First-principles data

Q: What does optB88-vdW give for alpha-germanium monosulfide?
A: The cell volume V (8 atoms) is 177.1 Å³.

Task: estimate the r²SCAN result for B2 FeRh (Pm-3m).
Answer: volume of the unit cell (Z = 1) 26.78 Å³

Q: What does rev-vdW-DF2 give for HfTaSe (P4/nmm)?
A: The unit cell volume (Z = 2) is 118.3 Å³.

Q: What does HSE06 give for MgCdPb2N4 (I-4)?
A: The cell volume V is 253.4 Å³ and the number of formula units Z is 2.

Q: What does r2SCAN+U give for Sr2MnUO6 (Fm-3m)?
A: The volume of the conventional unit cell is 579.2 Å³ and the number of atoms in the cell is 40.

Task: estimate the SG4 result for Ba4Ir2Pt2C3N (Fmmm).
Answer: cell volume (Z = 4) 1009 Å³

Q: What does r2SCAN+rVV10 give for AgLuTe2 (R-3m)?
A: The conventional cell volume (hexagonal axes, 12 atoms) is 334.2 Å³ and the volume per atom is 27.85 Å³.

Task: estimate the r2SCAN+rVV10 result for NaCmPo2 (R-3m).
Answer: volume of the unit cell (hexagonal axes) 412.9 Å³ and number of atoms in the cell 12

Q: What does HSE06 give for La12Ga3Al (P4/mmm)?
A: The unit-cell volume is 493.1 Å³ and the number of formula units Z is 1.

Task: estimate the r²SCAN result for Ti2V2C3 (I4/mmm).
Answer: unit cell volume 149.3 Å³ and number of formula units Z 2

Task: estimate the HSE06 result for Ag16MnGe7O24 (P1).
Answer: cell volume V (Z = 1) 705.1 Å³ and volume per atom 14.69 Å³

Task: estimate the r2SCAN+U result for BaMn2F6 (P-31m).
Answer: cell volume 150.5 Å³ and number of atoms in the cell 9

Task: estimate the r²SCAN result for La2IrPd3Si4 (P-4m2).
Answer: volume of the conventional unit cell (10 atoms) 181.2 Å³

Q: What does r2SCAN+rVV10 give for Cs3NaPt2(CN)8·3H2O (C2/c)?
A: The volume of the conventional unit cell is 1941 Å³, the number of atoms in the cell is 124 and the volume per atom is 15.65 Å³.

Q: What does r²SCAN give for MnIr2Al (P4/mmm)?
A: The cell volume V is 54.53 Å³, the number of atoms in the cell is 4 and the volume per atom is 13.63 Å³.

Q: What does rigid-ion Morse (force field) give for Ba2ZrSnO6 (P4/mmm)?
A: The unit cell volume is 144.3 Å³ and the number of atoms in the cell is 10.

Task: estimate the BEEF-vdW result for ordered GaP0.5Sb0.5 (I-42d).
Answer: cell volume 404.9 Å³, number of atoms in the cell 16 and volume per atom 25.31 Å³

Task: estimate the PBEsol result for Y4RuZn3 (P4/mmm).
Answer: conventional cell volume (8 atoms) 168.7 Å³

Q: What does PET-OMat-S (machine-learned potential) give for Sc2CuZn3 (R-3m)?
A: The volume of the unit cell (hexagonal axes) is 298.6 Å³ and the number of atoms in the cell is 18.

Q: What does HSE06 give for BeZnSi2P4 (I-4)?
A: The conventional cell volume (16 atoms) is 284.8 Å³.

Task: estimate the HSE06 result for zinc-blende GaP (F-43m).
Answer: volume of the conventional unit cell 163.2 Å³ and number of atoms in the cell 8

Q: What does PBEsol give for PbAg2O2 (I41/amd)?
A: The unit-cell volume is 329.9 Å³, the number of formula units Z is 4 and the volume per atom is 16.50 Å³.

Task: estimate the r2SCAN+D3(BJ)-ATM result for 2H-ScCuO2 (P63/mmc).
Answer: unit-cell volume (8 atoms) 100.9 Å³

Task: estimate the r2SCAN+rVV10 result for AgTiS2 (R-3m).
Answer: unit cell volume (hexagonal axes) 227.2 Å³ and number of formula units Z 3

Task: estimate the r²SCAN result for ErAg2In (Fm-3m).
Answer: cell volume V (Z = 4) 328.2 Å³

Task: estimate the PBE result for VFe2As (I4/mmm).
Answer: cell volume V 95.36 Å³, number of formula units Z 2 and volume per atom 11.92 Å³

Q: What does r²SCAN give for HgZn2CdSSe3 (Cm)?
A: The volume of the unit cell (16 atoms) is 397.7 Å³.

Task: estimate the r²SCAN result for La3GaSi3 (Imm2).
Answer: cell volume (Z = 2) 343.4 Å³

Q: What does PBEsol give for Li2SrO2 (P-3m1)?
A: The unit cell volume is 59.36 Å³ and the number of atoms in the cell is 5.

Q: What does r²SCAN give for Ti2Ga2N (P21/m)?
A: The unit cell volume is 424.8 Å³ and the number of atoms in the cell is 30.

Q: What does r²SCAN give for LaY2Pd9 (R-3m)?
A: The conventional cell volume (hexagonal axes) is 666.0 Å³ and the number of atoms in the cell is 36.

Q: What does MACE-MPA-0 (machine-learned potential) give for MgZn3S2Se2 (P3m1)?
A: The unit cell volume is 182.5 Å³ and the number of formula units Z is 1.